Computed values

crystal; symmetry; theory; result
NaAg4F5; R-3m, no. 166; DFT-r2SCAN; unit cell volume (hexagonal axes, Z = 3) 414.6 Å³
dicalcium stannate; I4/mmm, no. 139; DFT-HSE06; unit cell volume (14 atoms) 192.2 Å³
ZnNi2AuN; P4/mmm, no. 123; r²SCAN+rVV10; "unit-cell volume 57.98 Å³; number of formula units Z 1"
Ga3As2Sb; Imm2; SevenNet-0 (machine-learned potential); "volume of the conventional unit cell 307.6 Å³; number of atoms in the cell 12"